Calculated properties

r²SCAN run on tetragonal Y₂ScGa₂ (P4/mbm) finished: field gradient Vzz (Y) = 3.77 ×10²¹ V/m², field gradient's asymmetry (Y) = 0.81, field gradient Vzz (Sc) = 2.93 ×10²¹ V/m², field gradient's asymmetry (Sc) = 0.00, quadrupole coupling size (Sc) = 15.6 MHz, highest NQR line (Sc) = 3.34 MHz
r²SCAN run on monoclinic Ag₅SeO₆ (C2/m) finished: field gradient Vzz (Se) = -4.65 ×10²¹ V/m², field gradient's asymmetry (Se) = 0.15